hexagonal GaN, (Ca_Ga + B_Ga) complex by HSE06 => pair binding energy (positive = bound) for B_Ga (q = +1) + Ca_Ga (q = 0) -> (B_Ga-Ca_Ga) (q = +1) 0.93 eV, pair binding energy (positive = bound) for B_Ga (q = 0) + Ca_Ga (q = 0) -> (B_Ga-Ca_Ga) (q = 0) 0.93 eV, pair binding energy (positive = bound) for B_Ga (q = 0) + Ca_Ga (q = -1) -> (B_Ga-Ca_Ga) (q = -1) 0.38 eV
wurtzite BeO, (V_O + F_O) complex by HSE06 (remark: F_O–v_O(-2) has rearranged away from the named sites) => pair binding energy (positive = bound) for F_O (q = -1) + V_O (q = -1) -> (F_O-V_O) (q = -2) 1.46 eV
zinc-blende SiGe (F-43m), (H_i + Sb_Si) complex, alloy in an ordered configuration by HSE06 (remark: Sb_Si–H_i(0) can rearrange into a lower defect; Sb_Si–H_i can rearrange into a lower defect) => pair binding energy (positive = bound) for Fermi energy at mid-gap 0.44 eV, pair binding energy (positive = bound) for Fermi energy at the conduction band edge 0.44 eV, pair binding energy (positive = bound) for neutral defects 1.35 eV
zircon-type ZrSiO4, (P_Si + N_O) complex by r2SCAN (remark: the host may rearrange around N_O–P_Si(+3)) => pair binding energy (positive = bound) for N_O (q = +2) + P_Si (q = +1) -> (N_O-P_Si) (q = +3) -0.83 eV
MgO (Fm-3m), Ga on Mg's site next to a vacancy of O by HSE06 => pair binding energy (positive = bound) for Ga_Mg (q = +1) + V_O (q = +2) -> (Ga_Mg-V_O) (q = +3) -0.74 eV, pair binding energy (positive = bound) for Ga_Mg (q = +1) + V_O (q = +1) -> (Ga_Mg-V_O) (q = +2) -0.28 eV, pair binding energy (positive = bound) for Ga_Mg (q = +1) + V_O (q = 0) -> (Ga_Mg-V_O) (q = +1) 0.79 eV, pair binding energy (positive = bound) for Ga_Mg (q = 0) + V_O (q = 0) -> (Ga_Mg-V_O) (q = 0) 1.19 eV, pair binding energy (positive = bound) for Ga_Mg (q = -1) + V_O (q = 0) -> (Ga_Mg-V_O) (q = -1) 0.78 eV
cuprite (Cu2O), (V_Cu + V_Cu) complex by r2SCAN => pair binding energy (positive = bound) for V_Cu (q = -1) + V_Cu (q = -1) -> (V_Cu-V_Cu) (q = -2) -0.36 eV
bixbyite In2O3 (Ia-3), (H_i + F_O) complex by PBE0 => pair binding energy (positive = bound) for F_O (q = +1) + H_i (q = +1) -> (F_O-H_i) (q = +2) -0.31 eV
sapphire (Al2O3), (V_O + Hf_Al) complex by PBE0 => pair binding energy (positive = bound) for Hf_Al (q = -1) + V_O (q = -2) -> (Hf_Al-V_O) (q = -3) 3.47 eV
InGaZnO4 (P2/m), (V_In + Al_Zn) complex, alloy in an ordered configuration by r2SCAN (remark: Al_Zn–v_In can rearrange into a lower defect) => pair binding energy (positive = bound) for Al_Zn (q = +1) + V_In (q = -2) -> (Al_Zn-V_In) (q = -1) 0.70 eV, pair binding energy (positive = bound) for Al_Zn (q = +1) + V_In (q = -3) -> (Al_Zn-V_In) (q = -2) 0.95 eV
diamond cubic Si (Fd-3m), (Si_i + Sn_Si) complex by r2SCAN => pair binding energy (positive = bound) for Sn_Si (q = 0) + Si_i (q = +2) -> (Sn_Si-Si_i) (q = +2) 0.10 eV, pair binding energy (positive = bound) for Sn_Si (q = 0) + Si_i (q = 0) -> (Sn_Si-Si_i) (q = 0) -0.07 eV, pair binding energy (positive = bound) for Sn_Si (q = 0) + Si_i (q = -1) -> (Sn_Si-Si_i) (q = -1) -0.05 eV
HfZrO4 (Pc), (Sc_Hf + F_O) complex, alloy in an ordered configuration by HSE06 => pair binding energy (positive = bound) for F_O (q = +1) + Sc_Hf (q = 0) -> (F_O-Sc_Hf) (q = +1) 0.23 eV, pair binding energy (positive = bound) for F_O (q = +1) + Sc_Hf (q = -1) -> (F_O-Sc_Hf) (q = 0) 0.47 eV, pair binding energy (positive = bound) for F_O (q = 0) + Sc_Hf (q = -1) -> (F_O-Sc_Hf) (q = -1) 0.27 eV, pair binding energy (positive = bound) for F_O (q = -1) + Sc_Hf (q = -1) -> (F_O-Sc_Hf) (q = -2) 0.09 eV
C (Fd-3m), B on C's site next to O on C's site by HSE06 => pair binding energy (positive = bound) for Fermi energy at the valence band edge 3.79 eV, pair binding energy (positive = bound) for Fermi energy at mid-gap 2.26 eV, pair binding energy (positive = bound) for Fermi energy at the conduction band edge 0.42 eV, pair binding energy (positive = bound) for neutral defects 4.91 eV
cubic Y2O3 (Ia-3), (Si_Y + N_O) complex by HSE06 => pair binding energy (positive = bound) for N_O (q = +3) + Si_Y (q = +1) -> (N_O-Si_Y) (q = +4) 1.73 eV, pair binding energy (positive = bound) for N_O (q = +2) + Si_Y (q = +1) -> (N_O-Si_Y) (q = +3) 1.28 eV, pair binding energy (positive = bound) for N_O (q = +1) + Si_Y (q = +1) -> (N_O-Si_Y) (q = +2) 1.38 eV, pair binding energy (positive = bound) for N_O (q = 0) + Si_Y (q = +1) -> (N_O-Si_Y) (q = +1) 0.83 eV, pair binding energy (positive = bound) for N_O (q = -1) + Si_Y (q = +1) -> (N_O-Si_Y) (q = 0) 0.94 eV, pair binding energy (positive = bound) for N_O (q = -1) + Si_Y (q = -1) -> (N_O-Si_Y) (q = -2) 0.52 eV
cubic GaAs, (N_As + As_Ga) complex by HSE06 => pair binding energy (positive = bound) for As_Ga (q = 0) + N_As (q = 0) -> (As_Ga-N_As) (q = 0) 1.02 eV
m-ZrO2, (La_Zr + La_Zr) complex by HSE06 (remark: the host may rearrange around La_Zr–La_Zr(+2); the host may rearrange around La_Zr(+1)) => pair binding energy (positive = bound) for La_Zr (q = +1) + La_Zr (q = +1) -> (La_Zr-La_Zr) (q = +2) 0.74 eV
monoclinic HfO2 (P21/c), La on Hf's site next to Sr on Hf's site by PBE0 => pair binding energy (positive = bound) for La_Hf (q = -1) + Sr_Hf (q = -2) -> (La_Hf-Sr_Hf) (q = -3) -0.25 eV
quartz (SiO2) (P3_221), (O_i + C_Si) complex by HSE06 (remark: the host may rearrange around C_Si–O_i(+2)) => pair binding energy (positive = bound) for Fermi energy at the valence band edge 1.54 eV
wurtzite AlN, (Si_Al + Be_Al) complex by PBE0 => pair binding energy (positive = bound) for Be_Al (q = 0) + Si_Al (q = +1) -> (Be_Al-Si_Al) (q = +1) 0.08 eV, pair binding energy (positive = bound) for Be_Al (q = -1) + Si_Al (q = +1) -> (Be_Al-Si_Al) (q = 0) 0.63 eV
zinc-blende ZnTe, (P_Te + Cl_Te) complex by r2SCAN (remark: the host may rearrange around Cl_Te–P_Te(-2); the host may rearrange around Cl_Te(-1)) => pair binding energy (positive = bound) for Cl_Te (q = -1) + P_Te (q = -1) -> (Cl_Te-P_Te) (q = -2) -0.12 eV
2H-WS2 (P63/mmc), N on S's site next to interstitial H by HSE06 => pair binding energy (positive = bound) for N_S (q = -1) + H_i (q = +1) -> (N_S-H_i) (q = 0) 3.01 eV
hexagonal La2O3, (Ge_La + F_O) complex by PBE0 => pair binding energy (positive = bound) for F_O (q = +1) + Ge_La (q = +1) -> (F_O-Ge_La) (q = +2) 0.26 eV, pair binding energy (positive = bound) for F_O (q = +1) + Ge_La (q = -1) -> (F_O-Ge_La) (q = 0) 0.40 eV, pair binding energy (positive = bound) for F_O (q = -1) + Ge_La (q = -3) -> (F_O-Ge_La) (q = -4) 1.74 eV
sinoite (Si2N2O), (H_i + V_N) complex by PBE0 (remark: v_N–H_i can rearrange into a lower defect; v_N can rearrange into a lower defect) => pair binding energy (positive = bound) for V_N (q = +1) + H_i (q = +1) -> (V_N-H_i) (q = +2) -0.15 eV, pair binding energy (positive = bound) for V_N (q = -1) + H_i (q = -1) -> (V_N-H_i) (q = -2) 0.40 eV
β-Si3N4, (O_N + Hf_Si) complex by r2SCAN => pair binding energy (positive = bound) for Hf_Si (q = 0) + O_N (q = +1) -> (Hf_Si-O_N) (q = +1) 0.70 eV
cubic GaP, (Te_P + Mg_Ga) complex by r2SCAN => pair binding energy (positive = bound) for Mg_Ga (q = -1) + Te_P (q = +1) -> (Mg_Ga-Te_P) (q = 0) 0.48 eV